According to r²SCAN, ZnHg5Te6 [I222] (remark: doubtful: the cell and its end members may not have kept one structure) has an energy of mixing from ZnTe and HgTe in the P6422 structure of -2.890 meV/atom.